First-principles data

PBEsol+DMFT run on Ni5In2Pb [I4/mmm, #139] finished: largest lasting moment of a d shell in the paramagnet = 0.331 μB, largest instantaneous moment of a d shell = 1.031 μB, mass enhancement of the quasiparticles = 1.616